DFT results

* LuCoC2 (Amm2): r2SCAN+rVV10 net spin moment 0.0 μ_B/atom
* WMoMn4 (F-43m): DFT (r2SCAN) d ln M/d ln V 1.97, bulk modulus −V(∂P/∂V) 131 GPa
* AgMgCrF<sub>6</sub> (P-31c, no. 163), temperature: 300 K: r2SCAN+U heat-carrier mean free path (median) 8.2 nm, median group velocity v<sub>g</sub> of the heat carriers 1.9 km/s, thermal-conductivity-weighted median phonon lifetime 4.2 ps
* Y<sub>3</sub>Sc<sub>7</sub>Ni<sub>4</sub> (C2/m, no. 12): DFT (r2SCAN) volume-specific absorption cross-section σ<sub>abs</sub>/V of a small sphere in H₂O (400–700 nm) 18 μm²/μm³, volume-specific absorption cross-section σ<sub>abs</sub>/V of a small sphere in H₂O (700–1350 nm) 6.0 μm²/μm³
* LaMgCoGe<sub>2</sub> (I-4m2, no. 119): hybrid DFT (HSE06) computed bandgap energy 0.0 eV
* Au<sub>7</sub>Mn<sub>2</sub> (P-31m, no. 162): TM (remark: not the ground state) net spin moment 1.0 μ_B/atom
* germanium/Ge<sub>0.71875</sub>Si<sub>0.28125</sub> heterostructure (substrate: Si<sub>0.125</sub>Ge<sub>0.875</sub>(110)): HSE06 + SOC ΔE<sub>c</sub> (Ge0.71875Si0.28125 relative to Ge) 0.0222 eV, ΔE<sub>v</sub> (Ge relative to Ge0.71875Si0.28125) 0.238 eV, computed energy gap of Ge 0.676 eV, computed energy gap of Ge0.71875Si0.28125 0.936 eV
* La<sub>2</sub>Cu<sub>3</sub>SnGe<sub>4</sub> (P-4m2, no. 115): DFT (r2SCAN) Ge-4p N(E<sub>F</sub>) per eV per Ge atom 0.23
* ordered BeTe<sub>0.5</sub>Se<sub>0.5</sub> (I-42d, no. 122): DFT (r2SCAN) mean Be on-site force constant 113 N/m, mean Te on-site force constant 158 N/m, mean Se on-site force constant 156 N/m
* Tl<sub>2</sub>CaCeS<sub>4</sub> (P2/m, no. 10): r2SCAN+rVV10 shortest Ce–S bond length 2.69 Å, shortest Ca–S bond length 2.83 Å, shortest Tl–S bond length 3.15 Å
* Y2MnC2 (C2/m): DFT (r2SCAN) Y-4d N(E<sub>F</sub>) per eV per Y atom 0.33, Mn-3d N(E<sub>F</sub>) per eV per Mn atom 0.37, C-2p N(E<sub>F</sub>) per eV per C atom 0.15
* a-Se<sub>21</sub>Te<sub>79</sub>: r2SCAN+rVV10 (remark: a learned potential made the glass) density 5.59 g cm⁻³
* La<sub>2</sub>MnCd<sub>2</sub>P<sub>4</sub> (P6<sub>3</sub>/mmc, no. 194): DFT (r2SCAN) spin-spiral energy gain over the lowest collinear state 8.9 meV per magnetic atom, turn angle per unit length of the magnetic spiral 565 ° per nm, modulation period of the spiral spin structure 6 Å, angle away from parallel or antiparallel alignment for the spiral's nearest rotating spins 60 °
* Im-3m Ta(100) on Fm-3m BaTe(100): r2SCAN+rVV10 (remark: this method failed a lab check: work of separation) work of separation 0.997 J/m²
* CuMnNbS<sub>4</sub> (Imma, no. 74): DFT (r2SCAN) 3d-projected electron count per Cu site in the occupied bands 9.6, copper 3d band centre (filled states only, Fermi level at zero) -2.47 eV, 3d-projected electron count per Mn site in the occupied bands 5.3, manganese 3d band centre (filled states only, Fermi level at zero) -3.34 eV, 4d-projected electron count per Nb site in the occupied bands 3.8, 3p-projected electron count per S site in the occupied bands 4.7
* KNaLaTaO<sub>5</sub> (P4/nmm, no. 129): DFT (r2SCAN) density 5.51 g cm⁻³, energy above the convex hull of competing phases -22 meV/atom, atomization energy per atom 6.11 eV/atom